Cu2Zn [I41/amd] by r2SCAN meta-GGA → Cu 3d electron count per atom (filled states) 9.8, DOS-weighted average of E − EF over occupied Cu 3d states -3.27 eV, Zn 3d electron count per atom (filled states) 10, DOS-weighted average of E − EF over occupied Zn 3d states -7.79 eV
zirconium tin oxide ZrSnO4 [Cmmm, no. 65] by r2SCAN meta-GGA → Zr 4d electron count per atom (filled states) 1.7, occupied Zr 4d band centre relative to the VBM -3.19 eV, Sn 5s electron count per atom (filled states) 0.6, occupied Sn 5s band centre relative to the VBM -6.47 eV, Sn 5p electron count per atom (filled states) 0.9, occupied Sn 5p band centre relative to the VBM -3.92 eV
Ca2LaRuC4 [C2/m] by r2SCAN meta-GGA → La 5d electron count per atom (filled states) 2.1, DOS-weighted average of E − EF over occupied La 5d states -2.94 eV, La 4f electron count per atom (filled states) 0.3, DOS-weighted average of E − EF over occupied La 4f states -1.98 eV, Ru 4d electron count per atom (filled states) 7.3, DOS-weighted average of E − EF over occupied Ru 4d states -2.34 eV
C3H10ClNO3 [P212121, no. 19] by r2SCAN+rVV10 → C 2p electron count per atom (filled states) 2.6, occupied C 2p band centre relative to the VBM -4.43 eV, H 1s electron count per atom (filled states) 0.5, occupied H 1s band centre relative to the VBM -5.37 eV, O 2p electron count per atom (filled states) 4.8, occupied O 2p band centre relative to the VBM -3.40 eV
C13H12ClNO [P21] by r2SCAN+rVV10 → C 2p electron count per atom (filled states) 2.8, occupied C 2p band centre relative to the VBM -4.80 eV, H 1s electron count per atom (filled states) 0.6, occupied H 1s band centre relative to the VBM -5.81 eV, O 2p electron count per atom (filled states) 5.0, occupied O 2p band centre relative to the VBM -3.33 eV
Nb3CrMn8 intermetallic [Cm, no. 8] by r2SCAN meta-GGA → Nb 4d electron count per atom (filled states) 4.4, DOS-weighted average of E − EF over occupied Nb 4d states -1.98 eV, Cr 3d electron count per atom (filled states) 5.0, DOS-weighted average of E − EF over occupied Cr 3d states -1.77 eV, Mn 3d electron count per atom (filled states) 5.7, DOS-weighted average of E − EF over occupied Mn 3d states -2.82 eV
La2YCoSn intermetallic [P4/mmm, no. 123] by r2SCAN meta-GGA → Co 3d electron count per atom (filled states) 7.9, DOS-weighted average of E − EF over occupied Co 3d states -2.25 eV, Sn 5s electron count per atom (filled states) 1.4, DOS-weighted average of E − EF over occupied Sn 5s states -6.84 eV, Sn 5p electron count per atom (filled states) 3.2, DOS-weighted average of E − EF over occupied Sn 5p states -1.53 eV
MnCuZn4 intermetallic [P4/mmm, no. 123] by r2SCAN meta-GGA → Mn 3d electron count per atom (filled states) 5.8, DOS-weighted average of E − EF over occupied Mn 3d states -3.17 eV, Cu 3d electron count per atom (filled states) 9.8, DOS-weighted average of E − EF over occupied Cu 3d states -3.52 eV, Zn 3d electron count per atom (filled states) 10, DOS-weighted average of E − EF over occupied Zn 3d states -7.88 eV
hafnium niobium antimonide HfNb4Sb4 [I4/m, no. 87] by r2SCAN meta-GGA → Sb 5p electron count per atom (filled states) 3.3, DOS-weighted average of E − EF over occupied Sb 5p states -3.09 eV
TiCu2 intermetallic [Cmcm, no. 63] by r2SCAN meta-GGA → Ti 3d electron count per atom (filled states) 3.0, DOS-weighted average of E − EF over occupied Ti 3d states -2.17 eV, Cu 3d electron count per atom (filled states) 9.7, DOS-weighted average of E − EF over occupied Cu 3d states -3.74 eV
barium scandium uranium oxide Ba3ScU2O9 [Cm, no. 8] by r2SCAN+U → U 5f electron count per atom (filled states) 2.7, occupied U 5f band centre relative to the VBM -2.37 eV, O 2p electron count per atom (filled states) 4.9, occupied O 2p band centre relative to the VBM -4.41 eV
barium uranium sulfide Ba2U3S9 [C2/c, no. 15] by r2SCAN+rVV10 → Ba 5p electron count per atom (filled states) 6.0, occupied Ba 5p band centre relative to the VBM -12.79 eV, U 6d electron count per atom (filled states) 2.6, U 5f electron count per atom (filled states) 2.8, occupied U 5f band centre relative to the VBM -1.28 eV, S 3p electron count per atom (filled states) 4.6
lithium thallium platinum fluoride LiTlPtF6 [P-31c, no. 163] by r2SCAN meta-GGA → Tl 6s electron count per atom (filled states) 1.9, occupied Tl 6s band centre relative to the VBM -1.90 eV, Tl 6p electron count per atom (filled states) 0.3, occupied Tl 6p band centre relative to the VBM -3.69 eV, Pt 5d electron count per atom (filled states) 7.4, occupied Pt 5d band centre relative to the VBM -3.37 eV
strontium zinc tin oxide Sr2ZnSnO5 [Cmc21, no. 36] by r2SCAN meta-GGA → Zn 3d electron count per atom (filled states) 9.9, occupied Zn 3d band centre relative to the VBM -4.61 eV, Sn 5s electron count per atom (filled states) 0.7, occupied Sn 5s band centre relative to the VBM -6.31 eV, Sn 5p electron count per atom (filled states) 0.9, occupied Sn 5p band centre relative to the VBM -3.69 eV
Au2BiAs [R-3m] by r2SCAN meta-GGA → As 4s electron count per atom (filled states) 1.9, DOS-weighted average of E − EF over occupied As 4s states -11.02 eV, As 4p electron count per atom (filled states) 3.7, DOS-weighted average of E − EF over occupied As 4p states -3.66 eV
Au2TiIn intermetallic [Fm-3m, no. 225] by r2SCAN meta-GGA → In 5p electron count per atom (filled states) 2.7, DOS-weighted average of E − EF over occupied In 5p states -3.97 eV
Sr5Zn4 intermetallic [C2/m, no. 12] by r2SCAN meta-GGA → Zn 3d electron count per atom (filled states) 10, DOS-weighted average of E − EF over occupied Zn 3d states -7.33 eV
CaYMgZn intermetallic [P4mm, no. 99] by r2SCAN meta-GGA → Y 4d electron count per atom (filled states) 2.7, DOS-weighted average of E − EF over occupied Y 4d states -1.33 eV, Zn 3d electron count per atom (filled states) 10, DOS-weighted average of E − EF over occupied Zn 3d states -7.13 eV
bismuth scandium osmium oxide BiScOsO6 [P-31c, no. 163] by r2SCAN meta-GGA → Os 5d electron count per atom (filled states) 5.1, DOS-weighted average of E − EF over occupied Os 5d states -5.27 eV, O 2p electron count per atom (filled states) 4.9, DOS-weighted average of E − EF over occupied O 2p states -3.86 eV
BaPdPtGa intermetallic [R3m, no. 160] by r2SCAN meta-GGA → Ga 4s electron count per atom (filled states) 1.4, DOS-weighted average of E − EF over occupied Ga 4s states -6.76 eV, Ga 4p electron count per atom (filled states) 2.3, DOS-weighted average of E − EF over occupied Ga 4p states -3.12 eV
FeNbN [P4/nmm] by r2SCAN meta-GGA → Fe 3d electron count per atom (filled states) 6.7, DOS-weighted average of E − EF over occupied Fe 3d states -2.67 eV, Nb 4d electron count per atom (filled states) 3.6, DOS-weighted average of E − EF over occupied Nb 4d states -4.13 eV, N 2p electron count per atom (filled states) 4.1, DOS-weighted average of E − EF over occupied N 2p states -5.88 eV
rock-salt LuBi [Fm-3m] by r2SCAN+rVV10 → Lu 5d electron count per atom (filled states) 2.0, Lu 4f electron count per atom (filled states) 14, DOS-weighted average of E − EF over occupied Lu 4f states -5.85 eV, Bi 6s electron count per atom (filled states) 1.6, DOS-weighted average of E − EF over occupied Bi 6s states -11.13 eV, Bi 6p electron count per atom (filled states) 3.9
Al2Te3 [Cc] by r2SCAN+rVV10 → Al 3p electron count per atom (filled states) 1.8, Te 5s electron count per atom (filled states) 1.7, occupied Te 5s band centre relative to the VBM -11.22 eV, Te 5p electron count per atom (filled states) 4.4, occupied Te 5p band centre relative to the VBM -2.69 eV
platinum zinc antimonide PtZnSb [F-43m, no. 216] by r2SCAN meta-GGA → Sb 5p electron count per atom (filled states) 3.6, DOS-weighted average of E − EF over occupied Sb 5p states -3.93 eV
La8Co3Zn2 intermetallic [P2/m, no. 10] by r2SCAN meta-GGA → La 5d electron count per atom (filled states) 2.4, DOS-weighted average of E − EF over occupied La 5d states -1.46 eV, La 4f electron count per atom (filled states) 0.2, DOS-weighted average of E − EF over occupied La 4f states -1.38 eV, Co 3d electron count per atom (filled states) 7.9, DOS-weighted average of E − EF over occupied Co 3d states -1.74 eV
SrFeOsO6 [P312] by r2SCAN+U → Fe 3d electron count per atom (filled states) 5.6, DOS-weighted average of E − EF over occupied Fe 3d states -6.37 eV, Os 5d electron count per atom (filled states) 4.8, DOS-weighted average of E − EF over occupied Os 5d states -6.31 eV, O 2p electron count per atom (filled states) 4.9, DOS-weighted average of E − EF over occupied O 2p states -3.77 eV
Cd2AsO4F [C2/c, no. 15] by r2SCAN meta-GGA → Cd 4d electron count per atom (filled states) 9.9, occupied Cd 4d band centre relative to the VBM -5.89 eV, As 4s electron count per atom (filled states) 0.5, occupied As 4s band centre relative to the VBM -8.35 eV, As 4p electron count per atom (filled states) 1.2, occupied As 4p band centre relative to the VBM -4.42 eV
Pu2O2Cl5 [Cmmm] by r2SCAN+U → Pu 6d electron count per atom (filled states) 1.5, DOS-weighted average of E − EF over occupied Pu 6d states -3.22 eV, Pu 5f electron count per atom (filled states) 4.7, DOS-weighted average of E − EF over occupied Pu 5f states -2.16 eV, O 2p electron count per atom (filled states) 4.4, DOS-weighted average of E − EF over occupied O 2p states -3.40 eV
thiospinel Ir2CuS4 by r2SCAN meta-GGA → Cu 3d electron count per atom (filled states) 9.7, DOS-weighted average of E − EF over occupied Cu 3d states -2.24 eV, Ir 5d electron count per atom (filled states) 7.5, DOS-weighted average of E − EF over occupied Ir 5d states -2.94 eV, S 3p electron count per atom (filled states) 4.5, DOS-weighted average of E − EF over occupied S 3p states -4.34 eV
lanthanum ruthenium germanide La4RuGe [C2/c, no. 15] by r2SCAN meta-GGA → Ge 4s electron count per atom (filled states) 1.4, DOS-weighted average of E − EF over occupied Ge 4s states -7.95 eV, Ge 4p electron count per atom (filled states) 2.9, DOS-weighted average of E − EF over occupied Ge 4p states -1.79 eV
Sc3ZrSn2 intermetallic [Cmmm, no. 65] by r2SCAN meta-GGA → Sc 3d electron count per atom (filled states) 1.8, DOS-weighted average of E − EF over occupied Sc 3d states -1.47 eV, Zr 4d electron count per atom (filled states) 3.2, DOS-weighted average of E − EF over occupied Zr 4d states -1.28 eV, Sn 5s electron count per atom (filled states) 1.4, DOS-weighted average of E − EF over occupied Sn 5s states -7.73 eV
Mg6Zn2In [Immm] by r2SCAN meta-GGA → Zn 3d electron count per atom (filled states) 10, DOS-weighted average of E − EF over occupied Zn 3d states -7.77 eV, In 5s electron count per atom (filled states) 1.7, DOS-weighted average of E − EF over occupied In 5s states -5.90 eV, In 5p electron count per atom (filled states) 3.8, DOS-weighted average of E − EF over occupied In 5p states -2.72 eV